First-principles data

crystal & symmetry & system & method & remark & result \\
\hline
GaZnAg$_2$Ca & Imm2 & - & r2SCAN meta-GGA & - & resistivity–mean free path product along the worst axis 14.5 ×10⁻¹⁶ Ω m² \\
PtCuF$_6$ & P$\bar{1}$ & - & r2SCAN meta-GGA & - & c$_v$ at 298 K 0.438 J/g·K \\
InAsS$_3$ & Cmc2$_1$ & S$_{In}$ & DD-RSH-CAM & further charges may be stable & (0/1+) defect level above the top of the valence band 1.55 eV; donor ionization energy (0/1+) 0.00 eV \\
Li3Sr2TaN4 & Pnnm & - & r2SCAN meta-GGA & - & average QTAIM atomic volume of Li 3.2 Å3; average QTAIM atomic volume of Sr 17.6 Å3; average QTAIM atomic volume of Ta 12.5 Å3; average QTAIM atomic volume of N 19.7 Å3 \\